Simulation summary

compound  symmetry  method  result
CsTaO3  Pm-3m  HSE06  unit cell volume 68.81 Å³; number of formula units Z 1
NiCo2PtSi4  Pm  MACE-MPA-0 (machine-learned potential)  unit cell volume (8 atoms) 101.4 Å³
BeCu2GeTe4  I-42m  HSE06+D3  unit cell volume (Z = 2) 390.7 Å³
In3AuSb2Te2  P-4m2  r²SCAN  volume of the unit cell (Z = 1) 274.6 Å³
GeTiO4  P-421m  MACE-MPA-0 (machine-learned potential)  unit cell volume (Z = 2) 121.8 Å³
4H-zinc sulphide  -  Stillinger-Weber (force field)  volume of the unit cell 157.9 Å³; number of formula units Z 4; volume per atom 19.74 Å³
Mo3BaTe3  P63/m  r2SCAN+rVV10  unit cell volume 363.2 Å³; number of formula units Z 2
AuBa2Si  R3m  r2SCAN+SOC  cell volume (hexagonal axes, Z = 3) 467.7 Å³; volume per atom 38.97 Å³